Simulation summary

NbNi8 (I4/mmm) by r2SCAN → magnetic moment per formula unit 2.48 μB
Sr2SnRuO6 (I4/m) by SCAN (remark: doubtful: the run may have ended in a false, metastable or unconverged electronic or spin state; another spin order may be lower) → magnetic moment per formula unit 0.54 μB
Sc3N2 (P-3m1) by r²SCAN+D4 → magnetic moment per formula unit 0.00 μB
La2CdAl3 (Pmma) by r2SCAN → magnetic moment per formula unit 0.00 μB
SrPbFe2O6 (Fm-3m) by r²SCAN+rVV10 → magnetic moment per formula unit 7.88 μB
AgHgFeF6 (P-31c) by PBE+U → magnetic moment per formula unit 0.00 μB
CaAg3Ga2 (Imma) by r2SCAN → magnetic moment per formula unit 0.00 μB
RbPbF3 (R3c) by r2SCAN → magnetic moment per formula unit 0.00 μB
Cs2SrMgBi2 (Pccm) by r²SCAN+rVV10 → magnetic moment per formula unit 0.00 μB
Ti6ZnSn (Pm-3) by r2SCAN → magnetic moment per formula unit 0.00 μB
TaIr (Cmcm) by r²SCAN+rVV10 → magnetic moment per formula unit 0.00 μB
LaScNi4 (P6/mmm) by r2SCAN (remark: another spin order may be lower) → magnetic moment per formula unit 1.10 μB